When BeCuGaSe₃ in Cm is calculated with DFT (PBEsol), the unit cell volume is 238.5 Å³ and the number of atoms in the cell is 12.
We ran revPBE on tetrachlorotitanium in P2₁/c (remark: it relaxed far from the starting structure) and found that its cell volume (Z = 4) is 1271 Å³.
When ordered Mg₀.₅Hg₀.₅Se₀.₇₅Te₀.₂₅ in P3m1 is calculated with SevenNet-l3i5+D3(BJ) (machine-learned potential), the conventional cell volume (8 atoms) is 235.0 Å³.
We ran HSE06+D3 on Bi₃Sb₃S₂Te₇ in P1 and found that its unit cell volume is 485.8 Å³, its number of formula units Z is 1 and its volume per atom is 32.39 Å³.
We ran MACE-MPA-0 (machine-learned potential) on Mg3ZnSTe3 in R3m and found that its conventional cell volume (hexagonal axes, 24 atoms) is 730.6 Å³.
When PbVO₄ in I4₁/a is calculated with r2SCAN+U, the conventional cell volume is 300.2 Å³ and the number of formula units Z is 4.
We ran r2SCAN meta-GGA on NbW₂ in Fd-3m and found that its volume of the unit cell is 418.2 Å³ and its number of formula units Z is 8.
When NbMo₃ in P4/mmm is calculated with DFT-LDA, the unit-cell volume (Z = 1) is 61.75 Å³.
When KCaH₃ in Pnma is calculated with r2SCAN meta-GGA, the volume of the unit cell is 350.6 Å³, the number of formula units Z is 4 and the volume per atom is 17.53 Å³.
When BaHfTi₂O₇ in Imma is calculated with MACE-MPA-0 (machine-learned potential), the conventional cell volume (44 atoms) is 556.3 Å³.
When RbAu3S2 in P-3m1 is calculated with r2SCAN+rVV10, the volume of the conventional unit cell is 158.4 Å³ and the number of formula units Z is 1.
We ran SG4 on Ag₂HgGeTeSSe₂ in P1 and found that its unit cell volume (Z = 1) is 206.4 Å³.
We ran r2SCAN meta-GGA on tantalum tetraboride in P6₃/mmc and found that its unit cell volume (10 atoms) is 87.30 Å³ and its volume per atom is 8.730 Å³.
When Ba₂LaAg₅S₆ in C2/m is calculated with r2SCAN meta-GGA, the conventional cell volume (Z = 2) is 671.7 Å³.
When In₃Ir(BO₃)₄ in P-1 is calculated with r2SCAN meta-GGA, the cell volume is 203.4 Å³ and the number of formula units Z is 1.
When rhombohedral Se in R-3 is calculated with rVV10, the volume of the conventional unit cell (hexagonal axes, 18 atoms) is 497.6 Å³.
We ran PET-OMat-S (machine-learned potential) on Nb₂VN₃ in P-6m2 and found that its unit cell volume is 123.9 Å³ and its number of atoms in the cell is 12.
We ran optB88-vdW on K₂ZnSiS₄ in I-4 and found that its volume of the conventional unit cell (16 atoms) is 388.6 Å³.
We ran DFT (PBEsol) on Pb₂CoMgO₄ in P4/mmm and found that its conventional cell volume (8 atoms) is 113.9 Å³ and its volume per atom is 14.24 Å³.
When LiGdTl in P6₃/mmc is calculated with DFT (PBE), the unit cell volume (6 atoms) is 148.1 Å³.
When YAu in P6₃/mmc is calculated with r2SCAN meta-GGA, the volume of the conventional unit cell is 103.6 Å³, the number of atoms in the cell is 4 and the volume per atom is 25.90 Å³.
When Mg₂CdSc₆Zn₃ in Cmmm is calculated with DFT (PBEsol), the unit-cell volume is 479.5 Å³, the number of formula units Z is 2 and the volume per atom is 19.98 Å³.
When delafossite copper indium oxide in R-3m is calculated with PET-OMAD-S (machine-learned potential), the cell volume V (hexagonal axes, 12 atoms) is 163.8 Å³.
When Y2CuSe in Cmcm is calculated with DFT (PBEsol), the cell volume is 355.2 Å³ and the number of atoms in the cell is 16.